1. Y₂SiBr₂ (space group R-3m): r²SCAN+D3(BJ) frequency of the lowest Γ-point optical mode (negative values denote imaginary frequencies) 76.05 cm⁻¹
2. SrBeSbH (space group P3m1): SOGGA11 frequency of the lowest Γ-point optical mode (negative values denote imaginary frequencies) 112.1 cm⁻¹, mean electronic dielectric constant ε∞ 8.797, n_avg (long-wavelength limit, mean over directions) 2.966, birefringence (ne − no) -0.364
3. dreyerite (bismuth vanadate), (001) plane strained biaxially by +0.8%: r2SCAN meta-GGA frequency of the lowest Γ-point optical mode (negative values denote imaginary frequencies) 63.70 cm⁻¹, mean electronic dielectric constant ε∞ 5.273, n_avg (long-wavelength limit, mean over directions) 2.296, birefringence (ne − no) 0.325; vs expt.: unstrained BiVO4 (phase not stated): refractive index = 2.45 (single crystal, at 670 nm, mean refractive index)
4. NiAs-type ScTe (space group P63/mmc): DFT (PBEsol) frequency of the lowest Γ-point optical mode (negative values denote imaginary frequencies) 119.6 cm⁻¹
5. Cu₂CdSnTe₄ (space group I-42m): PET-MAD-S 1.6 (machine-learned potential) frequency of the lowest Γ-point optical mode (negative values denote imaginary frequencies) 46.20 cm⁻¹
6. ordered Hf₀.₅Ti₀.₅B₂ (space group Immm): DFT (PBEsol) frequency of the lowest Γ-point optical mode (negative values denote imaginary frequencies) 252.5 cm⁻¹, λ 0.111, electron mean free path (EMFP) at 300 K 41.49 nm
7. In₂Al₃As₄Sb (space group R3m), at the lattice parameters of In₂Al₃P₄Sb: DFT (PBEsol) frequency of the lowest Γ-point optical mode (negative values denote imaginary frequencies) 27.90 cm⁻¹
8. Rb₄HCl₂Br (space group P2/m): PET-OMAD-S (machine-learned potential) frequency of the lowest Γ-point optical mode (negative values denote imaginary frequencies) 33.84 cm⁻¹
9. ScAgCuSn (space group F-43m): HSE06 hybrid DFT frequency of the lowest Γ-point optical mode (negative values denote imaginary frequencies) 106.3 cm⁻¹
10. Ir₄Ni (space group R-3m), (0001) plane strained biaxially by -2%: DFT (PBEsol) frequency of the lowest Γ-point optical mode (negative values denote imaginary frequencies) 68.81 cm⁻¹
11. SnSb₂Te₄ (space group R-3m), (0001) in-plane biaxial strain of +2.4%, no out-of-plane cell relaxation: r²SCAN+rVV10 frequency of the lowest Γ-point optical mode (negative values denote imaginary frequencies) 20.01 cm⁻¹
12. Ca₆ZrSe₂S₆ (space group Fm-3m): PET-OMat-S (machine-learned potential) frequency of the lowest Γ-point optical mode (negative values denote imaginary frequencies) 92.29 cm⁻¹
13. Hf₄RhZn (space group P4/mmm), (001) plane strained biaxially by +1%: MACE-MPA-0 (machine-learned potential) frequency of the lowest Γ-point optical mode (negative values denote imaginary frequencies) 58.51 cm⁻¹
14. Sn₂Te₃ (space group R-3m): r²SCAN+rVV10 frequency of the lowest Γ-point optical mode (negative values denote imaginary frequencies) 40.24 cm⁻¹
15. C₅P₄ (space group R3c): PET-OMAD-S+D3(BJ) (machine-learned potential) frequency of the lowest Γ-point optical mode (negative values denote imaginary frequencies) 11.77 cm⁻¹
16. silica (space group P2₁/c), (001) plane strained biaxially by -2.4%: r2SCAN meta-GGA frequency of the lowest Γ-point optical mode (negative values denote imaginary frequencies) 37.08 cm⁻¹, mean electronic dielectric constant ε∞ 2.247, n_avg (long-wavelength limit, mean over directions) 1.499; vs expt.: unstrained SiO2 (phase not stated): electronic permittivity = 2.3 (from n squared); unstrained SiO2 (quartz, P3121): refractive index = 1.547 (single crystal, at 589 nm)
17. InGa2AlSb4 (space group P-42m): optB88-vdW frequency of the lowest Γ-point optical mode (negative values denote imaginary frequencies) 29.70 cm⁻¹
18. Ga₄AlBN₆ (space group R3), external pressure of 4 GPa: HSE06 hybrid DFT frequency of the lowest Γ-point optical mode (negative values denote imaginary frequencies) 167.4 cm⁻¹
19. WTiSi₂ (space group Imm2): HSE06 hybrid DFT frequency of the lowest Γ-point optical mode (negative values denote imaginary frequencies) 86.42 cm⁻¹
20. LaZn2Al2 (space group I4/mmm): r2SCAN meta-GGA frequency of the lowest Γ-point optical mode (negative values denote imaginary frequencies) 90.07 cm⁻¹
21. Mn6InGaC2 (space group Fm-3m), +1% uniaxial strain along [001]: DFT (PBEsol) frequency of the lowest Γ-point optical mode (negative values denote imaginary frequencies) 111.0 cm⁻¹
22. ordered CdS₀.₈Se₀.₂ (space group R3m), external pressure of 8 GPa: PET-OMat-S (machine-learned potential) frequency of the lowest Γ-point optical mode (negative values denote imaginary frequencies) 17.95 cm⁻¹
23. Ca2IrB (space group R3m): DFT (PBEsol) frequency of the lowest Γ-point optical mode (negative values denote imaginary frequencies) 102.0 cm⁻¹, phonon-limited in-plane resistivity ρab at 300 K 14.85 micro-ohm cm, phonon resistivity ρph parallel to c at T = 300 K 43.61 micro-ohm cm, λ 0.318, electron mean free path (EMFP) at 300 K 10.80 nm
24. Pt₂AuCu (space group P4mm): PET-OMAD-S (machine-learned potential) frequency of the lowest Γ-point optical mode (negative values denote imaginary frequencies) 67.18 cm⁻¹
25. NbNi₆Ge₆ (space group P6/mmm): MACE-MPA-0 (machine-learned potential) frequency of the lowest Γ-point optical mode (negative values denote imaginary frequencies) -30.80 cm⁻¹
26. Hf2VMo2 (space group R-3m), +1.2% uniaxial strain along [11-20]: HSE06 hybrid DFT frequency of the lowest Γ-point optical mode (negative values denote imaginary frequencies) 114.8 cm⁻¹
27. Sb₂AlNAs₂ (space group P3m1): PET-OMAD-S (machine-learned potential) frequency of the lowest Γ-point optical mode (negative values denote imaginary frequencies) 20.63 cm⁻¹
28. CuSnBi (space group P6₃mc), external pressure of 2 GPa: r2SCAN meta-GGA frequency of the lowest Γ-point optical mode (negative values denote imaginary frequencies) 32.93 cm⁻¹
29. Ta₈AlGaGe₂ (space group P422), (001) plane strained biaxially by +2.4%: PET-OMAD-S (machine-learned potential) frequency of the lowest Γ-point optical mode (negative values denote imaginary frequencies) 87.12 cm⁻¹
30. NbRu₃Si₄ (space group R3): DFT (PBEsol) frequency of the lowest Γ-point optical mode (negative values denote imaginary frequencies) 149.3 cm⁻¹
31. AuAsTe₄ (space group C2/m), external pressure of 4.5 GPa: DFT (PBEsol) frequency of the lowest Γ-point optical mode (negative values denote imaginary frequencies) 48.97 cm⁻¹
32. hexagonal-diamond germanium (space group P6₃/mmc), (11-20) plane strained biaxially by +1.2%: r2SCAN meta-GGA frequency of the lowest Γ-point optical mode (negative values denote imaginary frequencies) 60.02 cm⁻¹